Calculated properties

According to LDA, In3GaSb4Se4Te8 [Pm] (remark: doubtful: it includes the strain energy of another functional's geometry) has a heat of formation of -0.20 eV atom⁻¹.